{"compound": "RbK₂AgO", "space_group": "P4/mmm", "method": "r2SCAN + spin-orbit coupling", "band gap Eg including spin-orbit coupling (r2SCAN) [eV]": 0.44}